{"compound": "ZrTi3Co2Ni2Ge4", "space_group": "Pm", "method": "r²SCAN+rVV10", "density of states within about 0.4 eV of the Fermi energy [states/eV per atom]": 0.683, "mixing energy relative to Zr₂CoNiGe₂ and Ti₂CoNiGe₂ in the Pmc21 structure [meV atom⁻¹]": 12.49}
{"compound": "Al₆Zn₂Ni", "space_group": "P31m, No. 157", "method": "DFT (LDA)", "density of states within about 0.4 eV of the Fermi energy [states/eV per atom]": 0.311}
{"compound": "Hf2Ti3ZrN6", "space_group": "P-3m1", "method": "DFT (r2SCAN)", "density of states within about 0.4 eV of the Fermi energy [states/eV per atom]": 0.384}
{"compound": "TiHf₆N₇", "space_group": "R3̄, No. 148", "system": "neutral hydrogen interstitial defect, simulation box of 28 atoms", "method": "DFT (LDA)", "density of states within about 0.4 eV of the Fermi energy [states/eV per atom]": 0.323}
{"compound": "TaRhCu2", "space_group": "I-4m2", "system": "neutral Rh-on-Ta antisite, 36-atom cell", "method": "HSE12s", "density of states within about 0.4 eV of the Fermi energy [states/eV per atom]": 0.348}
{"compound": "tantalum diboride (TaB₂)", "space_group": "P3̄m1, No. 164", "system": "substitutional yttrium on the tantalum site, on 1 of 18 sublattice sites", "method": "r²SCAN+SOC", "density of states within about 0.4 eV of the Fermi energy [states/eV per atom]": 0.299}
{"compound": "GaZn₃Pt₄Sr₂", "space_group": "C222, No. 21", "system": "substitutional copper on the platinum site (site 1 of 3), on 1 of 12 sublattice sites", "method": "hybrid DFT (HSE06)", "density of states within about 0.4 eV of the Fermi energy [states/eV per atom]": 0.314}
{"compound": "Ni5SiSeS", "space_group": "Cmcm", "method": "rev-vdW-DF2", "density of states within about 0.4 eV of the Fermi energy [states/eV per atom]": 0.582, "mixing energy relative to Ni₅SiSe₂ and Ni₅SiS₂ in the I4/mmm structure [meV atom⁻¹]": -0.685}
{"compound": "SnSi₃C₂Ge₂", "space_group": "P3m1, No. 156", "system": "neutral missing silicon atom (site 6 of 6), simulation box of 48 atoms", "method": "DFT (LDA)", "density of states within about 0.4 eV of the Fermi energy [states/eV per atom]": 0.148}
{"compound": "AlAg₇", "space_group": "P4/mmm, No. 123", "system": "neutral missing aluminum atom, simulation box of 32 atoms", "method": "DFT (r2SCAN)", "density of states within about 0.4 eV of the Fermi energy [states/eV per atom]": 0.284}
{"compound": "CrV₆Ge", "space_group": "P3, No. 143", "method": "DFT-PBEsol", "density of states within about 0.4 eV of the Fermi energy [states/eV per atom]": 1.033, "energy per atom referenced to the Pm3̄ atomic arrangement [meV atom⁻¹]": -10.36}
{"compound": "Ca2Cu4AlGe3", "space_group": "C222", "system": "Ag substituting for Cu (site 3 of 3), 1 in 12", "method": "DFT (r2SCAN)", "density of states within about 0.4 eV of the Fermi energy [states/eV per atom]": 0.371}
{"compound": "CaYNi2As2", "space_group": "P63/mmc", "system": "Mn substituting for Ni, 1 in 12", "method": "DFT (r2SCAN)", "density of states within about 0.4 eV of the Fermi energy [states/eV per atom]": 0.454, "spin polarization near EF [%]": -0.36, "total spin moment per cell [Bohr magnetons]": 4.462, "maximum atom-resolved spin moment [Bohr magnetons]": 3.764}
{"compound": "Ti5CrMn6", "space_group": "Immm", "system": "+3% uniaxial strain along [010], other dimensions held", "method": "BEEF-vdW", "density of states within about 0.4 eV of the Fermi energy [states/eV per atom]": 1.040}
{"compound": "In₆Hg₃Hf₂La", "space_group": "C2/m, No. 12", "method": "SOGGA", "density of states within about 0.4 eV of the Fermi energy [states/eV per atom]": 0.401}
{"compound": "Fe2SnBiO6", "space_group": "R3", "method": "DFT-PBEsol", "remark": "not the ground state", "density of states within about 0.4 eV of the Fermi energy [states/eV per atom]": 0.510, "spin polarization near EF [%]": -93.25, "maximum atom-resolved spin moment [Bohr magnetons]": 3.652}
{"compound": "InPt₂Mg", "space_group": "P4/mmm, No. 123", "method": "optB88-vdW", "density of states within about 0.4 eV of the Fermi energy [states/eV per atom]": 0.309}
{"compound": "NbZr₃Si₄C₈", "space_group": "Pm, No. 6", "method": "hybrid DFT (HSE06)", "density of states within about 0.4 eV of the Fermi energy [states/eV per atom]": 0.179}
{"compound": "Rh₅Ge₇", "space_group": "I4mm, No. 107", "system": "neutral missing rhodium atom (5-fold site), simulation box of 36 atoms", "method": "optB88-vdW", "remark": "doubtful: the average over energy may be far from the value at the Fermi level itself, and can even change the other way", "density of states within about 0.4 eV of the Fermi energy [states/eV per atom]": 0.451}
{"compound": "Sn₄Cu₃Ag₉", "space_group": "Pm, No. 6", "system": "neutral hydrogen interstitial defect, simulation box of 32 atoms", "method": "OFR2", "remark": "doubtful: the k-mesh, or the interpolation on it, may be too coarse", "density of states within about 0.4 eV of the Fermi energy [states/eV per atom]": 0.282}
{"compound": "monoclinic Pt₃Si", "system": "substitutional iron on the platinum site (site 1 of 3), doped with 16.7% iron", "method": "hybrid DFT (HSE06)", "remark": "doubtful: this method may have relaxed the cell to another structure than the given one", "density of states within about 0.4 eV of the Fermi energy [states/eV per atom]": 0.271, "spin polarization near EF [%]": -0.07, "total spin moment per cell [Bohr magnetons]": 3.596, "maximum atom-resolved spin moment [Bohr magnetons]": 3.426}
{"compound": "layered perovskite Sr2RuO4", "space_group": "I4/mmm", "method": "HSE12", "density of states within about 0.4 eV of the Fermi energy [states/eV per atom]": 0.328}
{"compound": "WCr₂MnO₈", "space_group": "Cmmm, No. 65", "system": "neutral missing oxygen atom (next to 1 Cr, 1 Mn and 1 W), simulation box of 24 atoms", "method": "DFT-PBEsol", "remark": "not the ground state", "density of states within about 0.4 eV of the Fermi energy [states/eV per atom]": 0.387, "spin polarization near EF [%]": 19.58, "total spin moment per cell [Bohr magnetons]": 17.65, "maximum atom-resolved spin moment [Bohr magnetons]": 3.181}
{"compound": "GaNiFe₂", "space_group": "I4/mmm, No. 139", "method": "mBEEF", "density of states within about 0.4 eV of the Fermi energy [states/eV per atom]": 0.748, "spin polarization near EF [%]": -53.51, "maximum atom-resolved spin moment [Bohr magnetons]": 2.596}
{"compound": "dicalcium cuprate (Ca₂CuO₃)", "space_group": "Immm, No. 71", "system": "substitutional cadmium on the calcium site, on 1 of 10 sublattice sites", "method": "hybrid DFT (HSE06)", "density of states within about 0.4 eV of the Fermi energy [states/eV per atom]": 0.097}
{"compound": "AuCuRu₄Sc₆", "space_group": "I4/mmm, No. 139", "system": "sheared by +1.5% between the [100] and [001] axes", "method": "DFT (r2SCAN)", "density of states within about 0.4 eV of the Fermi energy [states/eV per atom]": 0.463, "energy difference ΔE with respect to the unstrained lattice [meV atom⁻¹]": 0.665, "shear stress σs [GPa]": 0.816}
{"compound": "Au₄Sc", "space_group": "I4/m, No. 87", "method": "SG4", "density of states within about 0.4 eV of the Fermi energy [states/eV per atom]": 0.260, "highest Γ-point phonon frequency of the simulation cell [cm^-1]": 235.5}
{"compound": "C12H12Br4CuN2", "space_group": "P-1", "system": "+1.6% biaxial strain in the (100) plane, other dimensions held", "method": "rVV10", "remark": "doubtful: a missing or small moment may come from starting with too little spin, or none", "density of states within about 0.4 eV of the Fermi energy [states/eV per atom]": 0.092}
{"compound": "beta-Ti3Au", "space_group": "Pm-3n", "method": "DFT (LDA)", "density of states within about 0.4 eV of the Fermi energy [states/eV per atom]": 1.149}
{"compound": "NiRhSi₂", "space_group": "P4mm, No. 99", "method": "optPBE-vdW", "density of states within about 0.4 eV of the Fermi energy [states/eV per atom]": 0.391}
{"compound": "ScHfCoZn", "space_group": "P4mm", "system": "no spin", "method": "DFT-PBEsol", "density of states within about 0.4 eV of the Fermi energy [states/eV per atom]": 0.776, "total energy with respect to the ferromagnetically initialised solution [meV per Co atom]": 3.92}
{"compound": "Mo₃NbHf₂", "space_group": "R3̄m, No. 166", "system": "substitutional tantalum on the hafnium site, on 1 of 8 sublattice sites", "method": "DFT (r2SCAN)", "density of states within about 0.4 eV of the Fermi energy [states/eV per atom]": 0.583}